Calculated properties

B2 ScIr was studied in DFT (r2SCAN), where its vibrational entropy (50 K) equals 5.4 J/(mol K), its vibrational entropy (100 K) equals 20.0 J/(mol K), its vibrational entropy (200 K) equals 45.4 J/(mol K), its vibrational entropy (298 K) equals 63.2 J/(mol K), its vibrational entropy (600 K) equals 96.8 J/(mol K) and its vibrational entropy (1000 K) equals 122.0 J/(mol K). La₂U₂Se₉ in Pmma, no. 51 was studied in r²SCAN+rVV10, where its energy above hull equals 4 meV/atom, its cohesive energy equals 5.12 eV/atom, its states at Fermi level equals 0.20 per eV per atom, its unenhanced Sommerfeld coefficient equals 6.0 mJ/(mol K²), its density equals 7.58 g/cm³ and its formation energy with spin-orbit coupling equals -1.673 eV/atom.